Calculated properties

Q: What does r2SCAN+rVV10 give for tetragonal RuBi4I2 [I4/m, #87]?
A: The root mean square atomic displacement (Ru, ∥ c, 298 K) is 0.092 Å, the root-mean-square displacement of ruthenium perpendicular to the c axis at 298 K is 0.137 Å, the root mean square atomic displacement (Bi, ∥ c, 298 K) is 0.127 Å, the root-mean-square displacement of bismuth perpendicular to the c axis at 298 K is 0.152 Å, the root mean square atomic displacement (I, ∥ c, 298 K) is 0.225 Å and the root-mean-square displacement of iodine perpendicular to the c axis at 298 K is 0.172 Å.

Q: What does r2SCAN+U give for MnHf4(PO4)6 [R-3]?
A: The root mean square atomic displacement (O, ∥ c, 298 K) is 0.109 Å and the root-mean-square displacement of oxygen perpendicular to the c axis at 298 K is 0.107 Å.

Task: estimate the r²SCAN result for monoclinic Zr2TaC2 [C2/c, #15].
Answer: r.m.s. amplitude of vibration of zirconium parallel to the a axis at 298 K 0.060 Å, u_rms(Zr) along b at 298 K 0.054 Å, root mean square atomic displacement (Zr, ∥ c, 298 K) 0.059 Å, r.m.s. amplitude of vibration of tantalum parallel to the a axis at 298 K 0.049 Å, u_rms(Ta) along b at 298 K 0.052 Å and root mean square atomic displacement (Ta, ∥ c, 298 K) 0.048 Å

Q: What does r²SCAN give for hexagonal Ba3NdRu2O9 [P63/m, #176]?
A: The root mean square atomic displacement (Ba, ∥ c, 298 K) is 0.116 Å, the root-mean-square displacement of barium perpendicular to the c axis at 298 K is 0.092 Å, the root mean square atomic displacement (Nd, ∥ c, 298 K) is 0.063 Å, the root-mean-square displacement of neodymium perpendicular to the c axis at 298 K is 0.068 Å, the root mean square atomic displacement (Ru, ∥ c, 298 K) is 0.067 Å and the root-mean-square displacement of ruthenium perpendicular to the c axis at 298 K is 0.061 Å.

Task: estimate the r²SCAN result for orthorhombic SrPtIn2 [Cmcm, #63].
Answer: r.m.s. amplitude of vibration of indium parallel to the a axis at 298 K 0.092 Å, u_rms(In) along b at 298 K 0.112 Å and root mean square atomic displacement (In, ∥ c, 298 K) 0.088 Å

Task: estimate the r²SCAN result for D019 MoRh3 [P63/mmc, #194].
Answer: root mean square atomic displacement (Mo, ∥ c, 298 K) 0.054 Å, root-mean-square displacement of molybdenum perpendicular to the c axis at 298 K 0.054 Å, root mean square atomic displacement (Rh, ∥ c, 298 K) 0.057 Å and root-mean-square displacement of rhodium perpendicular to the c axis at 298 K 0.055 Å

Q: What does r2SCAN+rVV10 give for rhombohedral TlHoS2 [R-3m, #166]?
A: The root mean square atomic displacement (Tl, ∥ c, 298 K) is 0.156 Å, the root-mean-square displacement of thallium perpendicular to the c axis at 298 K is 0.143 Å, the root mean square atomic displacement (Ho, ∥ c, 298 K) is 0.098 Å, the root-mean-square displacement of holmium perpendicular to the c axis at 298 K is 0.081 Å, the root mean square atomic displacement (S, ∥ c, 298 K) is 0.095 Å and the root-mean-square displacement of sulfur perpendicular to the c axis at 298 K is 0.092 Å.

Task: estimate the r²SCAN result for Au2Al [Pnma].
Answer: r.m.s. amplitude of vibration of gold parallel to the a axis at 298 K 0.104 Å, u_rms(Au) along b at 298 K 0.118 Å, root mean square atomic displacement (Au, ∥ c, 298 K) 0.092 Å, r.m.s. amplitude of vibration of aluminum parallel to the a axis at 298 K 0.113 Å, u_rms(Al) along b at 298 K 0.106 Å and root mean square atomic displacement (Al, ∥ c, 298 K) 0.107 Å

Q: What does r²SCAN give for orthorhombic Cs2CuF4 [Cmce, #64]?
A: The r.m.s. amplitude of vibration of cesium parallel to the a axis at 298 K is 0.124 Å, the u_rms(Cs) along b at 298 K is 0.138 Å, the root mean square atomic displacement (Cs, ∥ c, 298 K) is 0.138 Å, the r.m.s. amplitude of vibration of copper parallel to the a axis at 298 K is 0.110 Å, the u_rms(Cu) along b at 298 K is 0.125 Å and the root mean square atomic displacement (Cu, ∥ c, 298 K) is 0.125 Å.

Q: What does r²SCAN give for CaC2-type barium peroxide?
A: The root mean square atomic displacement (Ba, ∥ c, 298 K) is 0.092 Å, the root-mean-square displacement of barium perpendicular to the c axis at 298 K is 0.085 Å, the root mean square atomic displacement (O, ∥ c, 298 K) is 0.086 Å and the root-mean-square displacement of oxygen perpendicular to the c axis at 298 K is 0.122 Å.

Q: What does r2SCAN+U give for orthorhombic Sr4FePtO8 [Cmmm, #65]?
A: The r.m.s. amplitude of vibration of strontium parallel to the a axis at 298 K is 0.088 Å, the u_rms(Sr) along b at 298 K is 0.068 Å, the root mean square atomic displacement (Sr, ∥ c, 298 K) is 0.088 Å, the r.m.s. amplitude of vibration of iron parallel to the a axis at 298 K is 0.059 Å, the u_rms(Fe) along b at 298 K is 0.067 Å and the root mean square atomic displacement (Fe, ∥ c, 298 K) is 0.059 Å.

Q: What does r2SCAN+U give for ZnNi4O5 [Immm]?
A: The r.m.s. amplitude of vibration of oxygen parallel to the a axis at 298 K is 0.070 Å, the u_rms(O) along b at 298 K is 0.070 Å and the root mean square atomic displacement (O, ∥ c, 298 K) is 0.070 Å.

Task: estimate the r2SCAN+rVV10 result for monoclinic CrSbSe4 [C2/m, #12].
Answer: r.m.s. amplitude of vibration of chromium parallel to the a axis at 298 K 0.105 Å, u_rms(Cr) along b at 298 K 0.084 Å, root mean square atomic displacement (Cr, ∥ c, 298 K) 0.080 Å, r.m.s. amplitude of vibration of antimony parallel to the a axis at 298 K 0.116 Å, u_rms(Sb) along b at 298 K 0.084 Å and root mean square atomic displacement (Sb, ∥ c, 298 K) 0.084 Å

Q: What does r2SCAN+U give for CoVO4 [C2/m]?
A: The r.m.s. amplitude of vibration of oxygen parallel to the a axis at 298 K is 0.073 Å, the u_rms(O) along b at 298 K is 0.073 Å and the root mean square atomic displacement (O, ∥ c, 298 K) is 0.075 Å.

Q: What does r²SCAN give for tetragonal Li2PdH2 [I4/mmm, #139]?
A: The root mean square atomic displacement (Li, ∥ c, 298 K) is 0.120 Å, the root-mean-square displacement of lithium perpendicular to the c axis at 298 K is 0.128 Å, the root mean square atomic displacement (Pd, ∥ c, 298 K) is 0.086 Å, the root-mean-square displacement of palladium perpendicular to the c axis at 298 K is 0.095 Å, the root mean square atomic displacement (H, ∥ c, 298 K) is 0.125 Å and the root-mean-square displacement of hydrogen perpendicular to the c axis at 298 K is 0.196 Å.

Q: What does r2SCAN+U give for monoclinic CsVF4 [P2/c, #13]?
A: The r.m.s. amplitude of vibration of cesium parallel to the a axis at 298 K is 0.123 Å, the u_rms(Cs) along b at 298 K is 0.158 Å, the root mean square atomic displacement (Cs, ∥ c, 298 K) is 0.122 Å, the r.m.s. amplitude of vibration of vanadium parallel to the a axis at 298 K is 0.077 Å, the u_rms(V) along b at 298 K is 0.091 Å and the root mean square atomic displacement (V, ∥ c, 298 K) is 0.077 Å.